Formula  Symmetry  Method  Remark  Net moment [μB/formula unit]
NbO(PO4)  P4/nmm  r2SCAN+rVV10  -  0.00
Ga3AlO6  Cm  HSE06  -  0.00
Sc4AuGaC2  P-6m2  r²SCAN  -  0.27
Eu5Cl2Br8  P4/n  PBE+U  another spin order may be lower  35.00
paralaurionite (lead hydroxychloride)  -  rev-vdW-DF2  -  0.00
ScAu2Ga  Fm-3m  r²SCAN  -  0.00
BaSrCr2Se4  Pmmn  PBE  -  0.00
LuZn4  I4/mmm  r²SCAN  -  0.00
Tc3P  Pnma  r²SCAN  -  0.00
Na2Cu2Si4O11  P-1  PBE  -  0.00
WO(P2O7)  C2/m  r2SCAN+rVV10  -  0.00
vanadium monoselenide (VSe)  P6_3/mmc  HSE06+D3  -  0.00
LaPdSb  P63/mmc  r2SCAN+rVV10  -  0.00
sodium thioantimonite (Na3SbS3)  R3c  PBE  -  0.00
Ni(OH)2  P-3m1  r2SCAN+U+rVV10  -  0.00
Mg15Be3Al2  P-6m2  r²SCAN  -  0.00
CeHf2O6  P-31m  r²SCAN  -  0.00
Ni3Al  P63/mmc  r²SCAN  other calculations of this phase find no net moment  0.79
Cu3Sn  Cmcm  r²SCAN  -  0.00
Fe3GaAl2  P4/mmm  r²SCAN  doubtful: it relaxed to a cell whose proportions differ from the given one's by over 8%; other calculations of this phase find no net moment  6.13
Ni5Cu2  Immm  PBEsol  -  2.36
AgGeSiP3  Cm  r2SCANh  -  0.00
CrWCl4F2  P-1  PBEsol  another spin order may be lower  1.73
KFeF6  R-3  DD-r2SCANH  another spin order may be lower  3.00